First-principles data

tetragonal ZrMgLi₂O₄ (space group I4̄m2) / r2SCAN / volume of the conventional unit cell 158.6 Å³ / number of formula units Z 2
monoclinic lithium azide (space group C2/m) / PBEsol / volume of the conventional unit cell (Z = 2) 84.98 Å³
trigonal Zn₂BeS₂Se (space group P3m1) / PBEsol / volume of the conventional unit cell 111.4 Å³ / number of atoms in the cell 6
cubic Mn₃Li₅Sb₄ (space group P4̄3m) / r2SCAN / volume of the conventional unit cell (Z = 1) 271.1 Å³
Ba39TcBi16O16 (space group I4/mmm) / r2SCAN+rVV10 / volume of the conventional unit cell (144 atoms) 4830 Å³ / volume per atom 33.54 Å³
chalcopyrite SnCdSb₂ / r2SCAN+rVV10 / volume of the conventional unit cell 551.7 Å³ / number of atoms in the cell 16 / volume per atom 34.48 Å³
tetragonal Co₂BaSbAs (space group I4mm) / PET-OMat-S (machine-learned potential) / volume of the conventional unit cell 217.8 Å³ / number of atoms in the cell 10
triclinic VTa₃O₆ (space group P1̄) / PBE / volume of the conventional unit cell 265.2 Å³ / number of formula units Z 2
tetragonal molybdenum(IV) oxide (space group I4/m) / r2SCAN / volume of the conventional unit cell 288.5 Å³ / number of atoms in the cell 24
trigonal Ni₇Sr₁₄O₂₇ (space group P3) / r2SCAN / volume of the conventional unit cell 630.2 Å³ / number of atoms in the cell 48 / volume per atom 13.13 Å³
tetragonal Ir₄TbB₄ (space group P4₂/n) / r2SCAN+rVV10 / volume of the conventional unit cell 227.3 Å³ / number of atoms in the cell 18
orthorhombic Ni₄Zr₃Ge₄ (space group Immm) / r2SCAN / volume of the conventional unit cell (Z = 2) 329.3 Å³
triclinic Al₂Sc₄As₅Se (space group P1) / r2SCAN / volume of the conventional unit cell 240.7 Å³ / number of atoms in the cell 12
hexagonal TaNaO₂ (space group P6₃/mmc) / r2SCAN / volume of the conventional unit cell 86.56 Å³ / number of atoms in the cell 8
orthorhombic vanadium monoarsenide (space group Cmcm) / r2SCAN / volume of the conventional unit cell (Z = 4) 130.9 Å³
monoclinic GaAlRu₄La₄ (space group C2) / r2SCAN / volume of the conventional unit cell (20 atoms) 443.2 Å³ / volume per atom 22.16 Å³